DFT results

formula	space group	method	result
Cs3Ag3P2	R-3m	DFT-HSE06	unit-cell volume (hexagonal axes) 781.7 Å³; number of formula units Z 3; volume per atom 32.57 Å³
In2GaAlSe4	P3m1	DFT-r2SCAN	unit-cell volume (8 atoms) 224.9 Å³
ordered Mg0.5Zn0.5Te	P-4m2	revPBE+D3	unit-cell volume 125.0 Å³; number of atoms in the cell 4
W2SeS3	P-6m2	r²SCAN+D4	unit-cell volume 226.1 Å³; number of atoms in the cell 12; volume per atom 18.84 Å³
Pa2SnO6	C2/c	DFT-r2SCAN	unit-cell volume (Z = 4) 540.4 Å³; volume per atom 15.01 Å³
V2OH2F2	C2/c	PET-OMat-S (machine-learned potential)	unit-cell volume (Z = 4) 328.8 Å³
dimagnesium tricarbide (Mg2C3)	C2/m	DFT-PBEsol	unit-cell volume (Z = 2) 107.9 Å³
Mg5Ga6O14	Cmc21	DFT-r2SCAN	unit-cell volume 1227 Å³; number of formula units Z 4
TcBr3Cl	Cc	r²SCAN+rVV10	unit-cell volume (Z = 4) 558.2 Å³
CrRu	Cmmm	DFT-r2SCAN	unit-cell volume (Z = 4) 104.0 Å³
Al3P2As	Imm2	GFN1-xTB (tight binding)	unit-cell volume 257.0 Å³; number of formula units Z 2; volume per atom 21.42 Å³
Sc3Ni2Ga	P4/mmm	PET-OMat-S (machine-learned potential)	unit-cell volume (Z = 1) 101.5 Å³
ordered Hf0.25Ti0.75N	R-3m	DFT-r2SCAN	unit-cell volume (hexagonal axes) 241.0 Å³; number of atoms in the cell 24
Zr3WN6	Cmc21	DFT-HSE06	unit-cell volume (40 atoms) 494.8 Å³
Ga4PSb3	R3m	DFT-r2SCAN	unit-cell volume (hexagonal axes) 639.3 Å³; number of formula units Z 3
Sc3AlN4	Cmmm	SCAN0	unit-cell volume 169.2 Å³; number of formula units Z 2
Mg3BN	P-3m1	DFT-PBEsol	unit-cell volume 139.3 Å³; number of formula units Z 2
CsSCN	Pnma	DFT (LDA)	unit-cell volume 374.2 Å³; number of formula units Z 4
(SCl3)(AsF6)	P63	r²SCAN+D4	unit-cell volume (Z = 2) 440.0 Å³
4H-tin(IV) sulfide	-	PBE+D3(BJ)	unit-cell volume (Z = 2) 135.0 Å³
zircon-type holmium vanadate	-	PBE+D3	unit-cell volume (24 atoms) 316.8 Å³
cadmium(II) oxide (CdO)	P63mc	DFT-PBEsol	unit-cell volume 261.2 Å³; number of atoms in the cell 16
SnGeO4	Cmmm	PET-MAD-S 1.6 (machine-learned potential)	unit-cell volume 128.2 Å³; number of formula units Z 2
In3GaP4	Pmm2	DFT-PBEsol	unit-cell volume 191.8 Å³; number of formula units Z 1